DFT results

According to r2SCAN+rVV10, GdErCl6 in C2 has an E_form of -2.7 eV atom⁻¹.

According to r2SCAN+rVV10, the CaLa₂TiO₆(111) surface in P2₁/c has a VBM depth below vacuum of 5.8 eV.

At the DD-r2SCANH level, Mg₂H₂O₃ in P3̄m1 (-3% uniaxial strain along [11-20], other dimensions held) shows a calculated direct band gap of 8.250 eV.

In experiments on MnS (F-43m), the ordered moment is 5 μB (β, for Mn, 4.7 K). According to r²SCAN, beta-manganese sulfide in F4̄3m has a largest on-site spin moment (sphere-integrated) of 4.12 μ_B.

According to r²SCAN, Ca₃La₃Pt₄ in Amm2 has a magnetic moment per atom of 0.0 μ_B/atom.

At the r2SCAN+rVV10 level, Sr2RhIrSi2 in P-4m2 shows a reflectivity for light of wavelength 450 nm of 33 %, a reflectivity for light of wavelength 550 nm of 42 %, a reflectivity for light of wavelength 633 nm of 48 % and a reflectivity for light of wavelength 650 nm of 50 %.

According to r2SCAN+rVV10, Cu₂Al₂Te₃Se in C2 has a modulus of elasticity in shear of 28 GPa and an elastic modulus of 73 GPa.

According to PET-OMat-S (machine-learned potential), Cd₇S₄Te₃ in R3m has a lowest q = 0 optical phonon frequency ν_opt (minus sign if imaginary) of 18.17 1/cm, a κ_l,avg (300 K) of 2.558 W m-1 K-1, an in-plane (⊥ c) lattice thermal conductivity at room temperature of 2.699 W m-1 K-1, a κ_L along the c axis at room temperature of 2.276 W m-1 K-1 and a Tr(κ_L)/3 at room temperature with zero isotopic mass variance of 2.588 W m-1 K-1.

At the r²SCAN level, Ba₂Ag₄Ga₃Ge in P4̄m2 shows a C_abs/V of a small sphere in water (400–700 nm) of 28 μm²/μm³ and a C_abs/V of a small sphere in water (700–1350 nm) of 4.6 μm²/μm³.

According to r²SCAN, Ba₃Pd₇Al₂ in R3̄m has a C_abs/V of a small sphere in water (400–700 nm) of 19 μm²/μm³ and a C_abs/V of a small sphere in water (700–1350 nm) of 6.7 μm²/μm³.

According to r2SCAN+rVV10, I4/mcm TiSb₂(101) grown on Pnma PtSi(101) has a W_sep of 2.06 J/m^2, a closest atomic contact across the interface of 2.62 angstrom and a junction contact potential of -0.690 eV.

At the PBEsol level, SrZrP₂O₈ in C2/m shows a V/N of 14 Å3/atom.

At the r²SCAN level, Y₅FeAg₂ in Pbam shows an ω_p of 2.05 eV, a root-mean-square Fermi velocity of 2.23 ×10⁵ m/s, a ρ·λ of 28.2 ×10⁻¹⁶ Ω m², a minimum plasma frequency of 1.49 eV, a largest principal plasma frequency of 2.55 eV and a product of resistivity and electron mean free path along the most favourable axis of 19.3 ×10⁻¹⁶ Ω m².

According to r2SCAN with spin–orbit coupling, W₂MnRh₉ in P4/mmm has a spin part of the magnetisation of 0.27 T.

According to r²SCAN, Sc3Bi2Te in C2/m has a V/N of 27 Å3/atom.

According to r²SCAN, defect chalcopyrite CdAl2S4 in I-4 has a ⟨V_Bader⟩(Cd) of 19.9 Å3, a ⟨V_Bader⟩(Al) of 5.2 Å3 and a ⟨V_Bader⟩(S) of 32.2 Å3.